First-principles data

crystal	symmetry	theory	result
NiAgAu₂	P4/mmm	r2SCAN meta-GGA	3d-projected electron count per Ni site in the occupied bands 8.9; centroid of the occupied Ni 3d PDOS (EF = 0) -1.20 eV; 4d-projected electron count per Ag site in the occupied bands 9.9; centroid of the occupied Ag 4d PDOS (EF = 0) -4.62 eV; 5d-projected electron count per Au site in the occupied bands 9.7; centroid of the occupied Au 5d PDOS (EF = 0) -4.54 eV
ZrRh₄In₃	I4/mmm	r2SCAN meta-GGA	4d-projected electron count per Zr site in the occupied bands 2.8; centroid of the occupied Zr 4d PDOS (EF = 0) -3.09 eV; 4d-projected electron count per Rh site in the occupied bands 8.4; centroid of the occupied Rh 4d PDOS (EF = 0) -2.58 eV; 5s-projected electron count per In site in the occupied bands 1.0; centroid of the occupied In 5s PDOS (EF = 0) -6.82 eV
PdPt₃Te₈	C2/m	r2SCAN+rVV10	5p-projected electron count per Te site in the occupied bands 4.1; centroid of the occupied Te 5p PDOS (EF = 0) -3.79 eV
MoMn₂P₁₂	C2/c	r2SCAN meta-GGA	4d-projected electron count per Mo site in the occupied bands 5.5; centre of gravity of the occupied Mo 4d states with respect to the top of the valence band -2.54 eV; 3d-projected electron count per Mn site in the occupied bands 6.2; centre of gravity of the occupied Mn 3d states with respect to the top of the valence band -1.71 eV; 3p-projected electron count per P site in the occupied bands 3.4; centre of gravity of the occupied P 3p states with respect to the top of the valence band -4.71 eV
BaLaCuSe₃	Pnma	r2SCAN+rVV10	5p-projected electron count per Ba site in the occupied bands 6.0; centre of gravity of the occupied Ba 5p states with respect to the top of the valence band -12.94 eV; 5d-projected electron count per La site in the occupied bands 1.8; 4f-projected electron count per La site in the occupied bands 0.2; centre of gravity of the occupied La 4f states with respect to the top of the valence band -1.61 eV; 3d-projected electron count per Cu site in the occupied bands 9.8
La₆NiRh₂	P2₁/c	r2SCAN meta-GGA	4d-projected electron count per Rh site in the occupied bands 8.3; centroid of the occupied Rh 4d PDOS (EF = 0) -2.59 eV
Pt₅Zn₂Al	Pbam	r2SCAN meta-GGA	5d-projected electron count per Pt site in the occupied bands 9.2; centroid of the occupied Pt 5d PDOS (EF = 0) -3.26 eV; 3d-projected electron count per Zn site in the occupied bands 10; centroid of the occupied Zn 3d PDOS (EF = 0) -7.17 eV; 3p-projected electron count per Al site in the occupied bands 2.4; centroid of the occupied Al 3p PDOS (EF = 0) -4.57 eV
Ag₂AuSn₂	P-1	r2SCAN meta-GGA	5p-projected electron count per Sn site in the occupied bands 2.8; centroid of the occupied Sn 5p PDOS (EF = 0) -3.26 eV
Pd₈Al₂Te	C2/m	r2SCAN meta-GGA	4d-projected electron count per Pd site in the occupied bands 9.4; centroid of the occupied Pd 4d PDOS (EF = 0) -2.93 eV; 3p-projected electron count per Al site in the occupied bands 2.0; centroid of the occupied Al 3p PDOS (EF = 0) -3.83 eV; 5s-projected electron count per Te site in the occupied bands 1.7; centroid of the occupied Te 5s PDOS (EF = 0) -12.69 eV
Pb2PdCl6	P21/c	r2SCAN+rVV10	6s-projected electron count per Pb site in the occupied bands 2.0; centre of gravity of the occupied Pb 6s states with respect to the top of the valence band -6.56 eV; 6p-projected electron count per Pb site in the occupied bands 1.2; 4d-projected electron count per Pd site in the occupied bands 8.8; centre of gravity of the occupied Pd 4d states with respect to the top of the valence band -1.89 eV; 3p-projected electron count per Cl site in the occupied bands 5.4
Tl₂NpPuS₄	P2/m	r2SCAN+rVV10	6s-projected electron count per Tl site in the occupied bands 1.9; centre of gravity of the occupied Tl 6s states with respect to the top of the valence band -5.30 eV; 6p-projected electron count per Tl site in the occupied bands 0.9; 6d-projected electron count per Np site in the occupied bands 1.9; 5f-projected electron count per Np site in the occupied bands 4.2; centre of gravity of the occupied Np 5f states with respect to the top of the valence band -0.76 eV
CeMgRuRh	Pmmm	r2SCAN meta-GGA	4d-projected electron count per Rh site in the occupied bands 8.5; centroid of the occupied Rh 4d PDOS (EF = 0) -2.34 eV
Rb₄ThO₄	C2/m	r2SCAN meta-GGA	2p-projected electron count per O site in the occupied bands 5.1; centre of gravity of the occupied O 2p states with respect to the top of the valence band -1.08 eV
Na₃Sm₂YS₆	C2/m	r2SCAN meta-GGA	5d-projected electron count per Sm site in the occupied bands 1.8; 4d-projected electron count per Y site in the occupied bands 1.7; 3p-projected electron count per S site in the occupied bands 4.9; centre of gravity of the occupied S 3p states with respect to the top of the valence band -1.42 eV
CsNaHfO3	Cmcm	r2SCAN meta-GGA	5p-projected electron count per Cs site in the occupied bands 5.9; centre of gravity of the occupied Cs 5p states with respect to the top of the valence band -6.98 eV; 5d-projected electron count per Hf site in the occupied bands 1.9; centre of gravity of the occupied Hf 5d states with respect to the top of the valence band -2.28 eV; 2p-projected electron count per O site in the occupied bands 5.1; centre of gravity of the occupied O 2p states with respect to the top of the valence band -1.44 eV
LiTb2CuO2Se2	P-4m2	r2SCAN meta-GGA	4p-projected electron count per Se site in the occupied bands 5.0; centre of gravity of the occupied Se 4p states with respect to the top of the valence band -3.00 eV